DFT results

DFT-r2SCAN run on SSeSn (space group Pm, monoclinic) (remark: doubtful: it includes the strain energy of another functional's geometry) finished: energy relative to the Pmn21 ordering = 4.816 meV/atom